compound & symmetry & case & method & remark & electron–hole binding energy of the lowest direct excitonic state [eV] & E$_{opt}$ (first bright exciton) [eV] & index of refraction n at a wavelength of 589 nm accounting for electron-hole attraction & experimental value \\
\hline
rhombohedral K$_{3}$LuBr$_{6}$ & R3 & - & HSE06+BSE & doubtful & 1.810 & 4.180 & 1.826 & - \\
monoclinic In$_{2}$Ti$_{2}$O$_{7}$ & C2/m & -1% biaxial strain in the (001) plane & HSE06+BSE & - & 0.682 & 4.228 & 2.163 & - \\
HfO2 & Pca21 & - & HSE06+BSE & - & 0.582 & 5.747 & 2.247 & HfO2 (phase not stated): refractive index 1.95 (infrared) \\
monoclinic C$_{8}$H$_{20}$AuF$_{6}$N$_{4}$P & C2/m & at 4 GPa & HSE06+BSE & - & 1.188 & 3.590 & 1.772 & - \\
CaGa2B2O7 & R32 & - & HSE06+BSE & - & 1.359 & 4.433 & 1.697 & - \\
Si4AsN3O2 & P1 & P1 order with 42% unlike pairs & G0W0+BSE & - & 0.718 & 4.704 & 2.144 & - \\